## orthorhombic TiIrO₄ [Cmmm]
PBEsol results
cell volume V (Z = 2): 126.3 Å³

## hexagonal LaPrZn₆Si₄ [P6/mmm]
PET-OMat-S (machine-learned potential) results
conventional cell volume (12 atoms): 221.1 Å³

## trigonal Sr₅PbSe₆ [P3̄1m]
PBEsol results
cell volume: 360.7 Å³
number of formula units Z: 1

## tetragonal Nb₅Mo [P4/mmm]
SCAN+rVV10 results
conventional cell volume (6 atoms): 103.7 Å³